First-principles data

AgF<sub>3</sub> (C2/c, #15)
functional: r²SCAN
conventional cell volume (Z = 4): 231.4 Å³
volume per atom: 14.46 Å³